Simulation summary

compound, space group, system, method, theoretical bandgap [eV]
ordered Sr₀.₅Ca₀.₅I₂, P2/m, -, DFT-HSE06, 4.5
Ga₂Cu₁₅Ca₂, R-3m, -, DFT-r2SCAN, 0.0
PuPbBa₂O₆, Fm-3m, -, DFT-HSE06, 2.8
SnNiK₂O₄, C2, -, DFT-HSE06, 3.0
Mg3Cd3Se5Te, P3m1, -2.4% uniaxial strain along [0001], DD-RSH-CAM, 2.0
CuNi₁₄Cr, P4/mmm, -, DFT-r2SCAN, 0.0
Cd₂YNaTe₂Se₂, P-3m1, -, G0W0 with spin-orbit coupling, 2.4
Y2RhIrIn4, Amm2, -, DFT-r2SCAN, 0.0